Calculated properties

hexagonal delafossite ScCuO2
functional: LDA
unit cell volume (8 atoms): 97.53 Å³
volume per atom: 12.19 Å³